Calculations on MgSr2Sb2 (space group No. 164) with DFT (LDA) yield a cell volume (Z = 1) of 163.0 Å³.
With DFT (PBE), we obtain for L10 NiFe (space group P4/mmm) a cell volume V of 22.61 Å³ and a number of atoms in the cell of 2.